First-principles data

TiWGe (space group Pnma) by r2SCAN => energy above hull 61 meV/atom, cohesive energy 5.90 eV/atom, states at Fermi level 0.43 per eV per atom, unenhanced Sommerfeld coefficient 3.03 mJ/(mol K²), density 10.65 g/cm³, formation energy with spin-orbit coupling -0.382 eV/atom
MoCrIr₂ (space group No. 123) by r2SCAN => energy above hull 28 meV/atom, cohesive energy 6.11 eV/atom, states at Fermi level 0.71 per eV per atom, unenhanced Sommerfeld coefficient 6.72 mJ/(mol K²), density 15.52 g/cm³, formation energy with spin-orbit coupling -0.265 eV/atom
WC-type NbN (space group P-6m2), at 5 GPa by r2SCAN => entropy at 298.15 K 27.42 J/(mol K); vs measured: NbN (phase not stated) at ambient pressure: standard entropy 8.25 cal/(mol K) (298 K)
Sc₄Pd₃Pt₂ (space group No. 12) by r2SCAN => energy above hull 72 meV/atom, cohesive energy 5.45 eV/atom, states at Fermi level 0.51 per eV per atom, unenhanced Sommerfeld coefficient 10.89 mJ/(mol K²), density 9.47 g/cm³, formation energy with spin-orbit coupling -1.016 eV/atom
Sc₂Co₃Ge₄ (space group No. 64) by r2SCAN => energy above hull 18 meV/atom, cohesive energy 4.67 eV/atom, states at Fermi level 0.41 per eV per atom, unenhanced Sommerfeld coefficient 8.73 mJ/(mol K²), density 7.11 g/cm³
V3Ni (space group Pm-3n) by PBEsol+DMFT => electronic heat capacity coefficient γ 17.824 mJ/(mol K²)
Co₂NiAg (space group No. 99), (110) slab, d_slab = 5.5 Å by PBEsol+DMFT => electronic heat capacity coefficient γ 105.84 mJ/(mol K²)
C₅H₃N₃ (space group No. 19) by r2SCAN+rVV10 => vibrational entropy (50 K) 19 J/(mol K), vibrational entropy (100 K) 50 J/(mol K), vibrational entropy (200 K) 97 J/(mol K), vibrational entropy (298 K) 136 J/(mol K), vibrational entropy (600 K) 238 J/(mol K), vibrational entropy (1000 K) 341 J/(mol K)
VO(S₂O₇)(SO₄) (space group No. 2) by r2SCAN+rVV10 => vibrational entropy (50 K) 30 J/(mol K), vibrational entropy (100 K) 86 J/(mol K), vibrational entropy (200 K) 195 J/(mol K), vibrational entropy (298 K) 286 J/(mol K), vibrational entropy (600 K) 498 J/(mol K), vibrational entropy (1000 K) 682 J/(mol K)
Ta₂RuPt₆ (space group No. 12) by r2SCAN => energy above hull 70 meV/atom, cohesive energy 6.87 eV/atom, states at Fermi level 0.56 per eV per atom, unenhanced Sommerfeld coefficient 11.88 mJ/(mol K²), density 19.51 g/cm³, formation energy with spin-orbit coupling -0.601 eV/atom
a-Ti₀.₃₆Ta₀.₂₆Y₀.₂Zr₀.₁₈O₂.₀₃ by r2SCAN+rVV10 (remark: a learned potential made the glass) => vibrational entropy at 300 K 2.26 k_B per atom, zero-point energy 70.7 meV/atom
FeRh2Al3 (space group P4/mmm), (101) surface, 8.3 Å film by PBEsol+DMFT => electronic heat capacity coefficient γ 26.520 mJ/(mol K²)
Sr₂Mg₅As₃N₂ (space group No. 139) by r2SCAN => energy above hull 103 meV/atom, cohesive energy 3.51 eV/atom, states at Fermi level 0.35 per eV per atom, unenhanced Sommerfeld coefficient 9.7 mJ/(mol K²), density 4.06 g/cm³
GdCoSnH2 (space group P63/mmc) by r2SCAN => energy above hull 72 meV/atom, cohesive energy 3.76 eV/atom, states at Fermi level 0.41 per eV per atom, unenhanced Sommerfeld coefficient 4.90 mJ/(mol K²), density 8.32 g/cm³, formation energy with spin-orbit coupling -0.425 eV/atom
Zr₃Ru₄Al (space group No. 47) by r2SCAN => energy above hull 16 meV/atom, cohesive energy 6.47 eV/atom, states at Fermi level 0.28 per eV per atom, unenhanced Sommerfeld coefficient 5.20 mJ/(mol K²), density 8.95 g/cm³
Pt₄Al₇Sn (space group No. 215) by r2SCAN => mean linear thermal expansion coefficient at 300 K 8.442 10⁻⁶/K, mean Grüneisen parameter at 300 K 1.651, heat capacity at constant pressure at 300 K 281.3 J/(mol K), entropy at 298.15 K 366.6 J/(mol K)